1. KSmHP3O10 (P-1): r²SCAN isochoric specific heat at 298 K 0.563 J/(g K)